| Formula | Symmetry | Theory | Frequency of the softest polar mode [cm^-1] |
|---|---|---|---|
| V3MoO6 | R3 | derived from displacements and Berry phases for the dielectric response (r²SCAN+U) | 207 |